Calculated properties

Crystal, Symmetry, Case, Method, Remark, Result, experiment
CrB-type ScGa, -, -, "r²SCAN, harmonic, at constant volume", -, "constant-volume heat capacity at 298 K (r2SCAN, harmonic approximation) 47.0 J/(mol K)", -
Pb2GeSi7, Imm2, -, PET-OMAD-S (machine-learned potential), -, lowest q = 0 optical phonon frequency ν_opt (minus sign if imaginary) 29.46 1/cm; mean coefficient of linear thermal expansion at T = 300 K -0.347 ppm/°C; Grüneisen constant γ at 300 K -0.045; isobaric heat capacity Cp at T = 300 K 217.7 J/(mol K); entropy at 298.15 K 303.1 J/(mol K), -
Eu4AmO(BO3)3, Cm, -, r²SCAN, -, E above hull 2 meV per atom; crystal binding energy relative to isolated atoms 6.28 eV per atom; DOS at EF 0.81 per eV per atom; bare Sommerfeld coefficient 34.2 mJ/(mol K²); volumetric mass density 6.77 g/cm^3; E_form (SOC) -3.064 eV per atom, -
Na2CaP2O7, P-1, -, r²SCAN, -, entropy of lattice vibrations at 50 K 18 J/(mol K); entropy of lattice vibrations at 100 K 64 J/(mol K); entropy of lattice vibrations at 200 K 156 J/(mol K); entropy of lattice vibrations at 298 K 232 J/(mol K); entropy of lattice vibrations at 600 K 397 J/(mol K); entropy of lattice vibrations at 1000 K 538 J/(mol K), -
delta-MoN, P63mc, -, PBEsol+DMFT, -, electronic heat capacity coefficient 1.842 mJ/(mol K²), -
SrMgGe, P-62m, -, r²SCAN, -, E above hull 52 meV per atom; crystal binding energy relative to isolated atoms 3.05 eV per atom; DOS at EF 0.015 per eV per atom; bare Sommerfeld coefficient 0.09 mJ/(mol K²); volumetric mass density 3.95 g/cm^3, -
Ca-Au-Zn-Al compound CaAuZn2Al, Imm2, -, r²SCAN, -, E above hull 48 meV per atom; crystal binding energy relative to isolated atoms 2.87 eV per atom; DOS at EF 0.45 per eV per atom; bare Sommerfeld coefficient 5.35 mJ/(mol K²); volumetric mass density 6.76 g/cm^3; E_form (SOC) -0.470 eV per atom, -
Au-alloyed Ni3Sn2 (Au site fraction 6/12 on the Ni sublattice), -, -, r²SCAN, it fails the test of stability, volume change on formation from the elements -8.22 %; heat of formation -0.143 eV/atom; ΔE vs. competing phases 0.067 eV/atom, -
U-Pt-Sn compound UPtSn, P-62m, -, r²SCAN, -, E above hull 16 meV per atom; crystal binding energy relative to isolated atoms 5.55 eV per atom; DOS at EF 0.52 per eV per atom; bare Sommerfeld coefficient 3.72 mJ/(mol K²); volumetric mass density 13.49 g/cm^3; E_form (SOC) -0.735 eV per atom, "UPtSn (MgAgAs type, F-43m): Sommerfeld coefficient 11.01 mJ/(mol K²) (low-temperature C/T, lowest T or extrapolated to 0 K)"
nickel tin antimonide Ni8Sn2Sb, Immm, "(001) slab, 5.5 Å slab", PBEsol+DMFT, -, electronic heat capacity coefficient 45.92 mJ/(mol K²), -
magnesium copper tin phosphide MgCuSn2P4, I-4, -, r²SCAN, -, E above hull 90 meV per atom; crystal binding energy relative to isolated atoms 3.40 eV per atom; DOS at EF 0.45 per eV per atom; bare Sommerfeld coefficient 8.40 mJ/(mol K²); volumetric mass density 4.05 g/cm^3; E_form (SOC) -0.187 eV per atom, -
TaNi, Pm-3m, on the lattice of TaCu, PBEsol+DMFT, -, electronic heat capacity coefficient 7.916 mJ/(mol K²), -